| Crystal | Symmetry | System | Method | Plasma frequency ωp of the free electrons [eV] | observed |
|---|---|---|---|---|---|
| CaMg4Hg | Cmcm | - | r2SCAN, from the optical spectrum | 5.04 | - |
| GaInLi | Pnma, #62 | - | r2SCAN, from the optical spectrum | 4.54 | - |
| PdNiSr4 | Pmc2_1, #26 | wavelength: 633, thickness: 10 | PBEsol, from the optical spectrum | 1.95 | - |
| HfSiS | P4/nmm, #129 | - | r2SCAN+rVV10, from the optical spectrum | 2.88 | - |
| Li2PtSn | F-43m | - | r2SCAN, from the optical spectrum | 7.35 | - |
| RuO2 | P42/mnm | - | r2SCAN, from the optical spectrum | 2.82 | plasma energy 5.22 eV (Drude term of Drude-Lorentz fit, bulk) |
| WOCl2 | C2/m | wavelength: 760, thickness: 10 | r2SCAN+rVV10, from the optical spectrum | 3.63 | - |
| Zn8BN | P3m1, #156 | wavelength: 532, thickness: 10 | PBEsol, from the optical spectrum | 6.12 | - |
| IrLiSb | F-43m, #216 | wavelength: 633, thickness: 10 | PBEsol, from the optical spectrum | 6.58 | - |
| Pb5Tl2Zr2C | P-3m1, #164 | - | r2SCAN, from the optical spectrum | 5.54 | - |
| MgPdAs | I4/mmm | - | r2SCAN, from the optical spectrum | 4.32 | - |
| NaZr3AsS4 | P3m1 | - | r2SCAN+rVV10, from the optical spectrum | 2.91 | - |